Computed values

## V3Te2Se4 [Cm]
r2SCAN+D3(BJ) results
shortest Te nearest-neighbour distance: 2.548 angstrom
longest Te bond length in the first coordination shell: 2.760 angstrom